| crystal | space group | method | C_abs/V of a small sphere in water (400–700 nm) [μm²/μm³] | C_abs/V of a small sphere in water (700–1350 nm) [μm²/μm³] |
|---|---|---|---|---|
| PdLi₂H₅ | Cmcm | r2SCAN | 42 | 0.79 |
| GaAuSc₂ | Fm3̄m | r2SCAN | 16 | 9.3 |
| Zn₃Sr₂ | Cmcm | r2SCAN | 43 | 5.8 |